DFT results

[r2SCAN and PBEsol+U] orthorhombic Ca₆Co(CN₂)₂N₃ in #18: static permittivity = 14.1
[DFT-r2SCAN] Sr2MoO5 in P1: static permittivity = 9.4
[DFT-PBEsol] monoclinic Sb₂InSe₄Cl in #12 (remark: doubtful): static permittivity = 62.1
[DFT-HSE06] Ga2Si2O7 in C2/c: static permittivity = 7.3